DFT results

A15 V3As in Pm-3n, no. 223
functional: r2SCAN
reflectivity (450 nm): 61 %
reflectivity (550 nm): 63 %
reflectivity (633 nm): 63 %
reflectivity (650 nm): 63 %

tetragonal Ga2ZnFeSr in P4/mmm, no. 123
functional: r2SCAN
zinc electric field gradient (Vzz): -10.6 ×10²¹ V/m²
Zn quadrupolar asymmetry parameter ηQ: 0.00
magnitude of CQ(Zn): 31.1 MHz
highest zero-field quadrupole resonance frequency of the Zn nuclei: 9.34 MHz
gallium electric field gradient (Vzz): -15.9 ×10²¹ V/m²
Ga quadrupolar asymmetry parameter ηQ: 0.27

orthorhombic AuPd2Y6 in Immm, no. 71
functional: r2SCAN
average volume of yttrium atoms by Bader partitioning: 21.3 Å³
average volume of palladium atoms by Bader partitioning: 31.3 Å³
average volume of gold atoms by Bader partitioning: 42.4 Å³

orthorhombic ThBrF3 in Pnma, no. 62
functional: r2SCAN
magnitude of CQ(Br): 107 MHz
highest zero-field quadrupole resonance frequency of the Br nuclei: 53.8 MHz

trigonal V2CrSe4S2 in P3m1, no. 156
functional: r2SCAN+rVV10
remark: has imaginary modes
most negative vibrational frequency of the lattice: -45 cm-1
frequency of the highest phonon mode: 377 cm-1

monoclinic VAgTl2S4 in C2/c, no. 15
functional: r2SCAN+rVV10
distance to the convex hull: 0.0 meV per atom
cohesive energy per atom: 3.79 eV per atom
density: 5.74 g cm⁻³
energy of formation including the spin-orbit interaction: -0.615 eV per atom

orthorhombic FeMoSi in Pnma, no. 62
functional: r2SCAN
net magnetic moment μ: 0.0 Bohr magnetons per atom

hexagonal MoZrCN in P-6, no. 174
functional: r2SCAN
lattice parameter a: 5.345 Å
cell parameter along the c axis: 5.901 Å
density: 7.275 g cm⁻³
mean distance to the closest neighbouring atom: 2.090 Å

triclinic VTaCa2O6 in P-1, no. 2
functional: r2SCAN+U
energy offset ΔE to the next same-spin valence band: 0.01 eV

tetragonal Al2AgAsSe2 in I-4m2, no. 119
functional: PBEsol
bulk modulus B: 65 GPa

rhombohedral Al3In2P2Sb3 in R3m, no. 160, at a pressure of 2 GPa
functional: PBEsol
lowest zone-center optical phonon frequency (negative if imaginary): 26.55 cm-1

AgPSe3 in C2/m, electrons
functional: HSE06 with spin–orbit coupling
thermopower at 300 K for a doping level of 1e+18 cm⁻³: -533 uV/K
thermopower at 300 K for a doping level of 1e+19 cm⁻³: -340 uV/K
thermopower at 300 K for a doping level of 1e+20 cm⁻³: -176 uV/K
thermopower at 300 K for a doping level of 1e+21 cm⁻³: -77 uV/K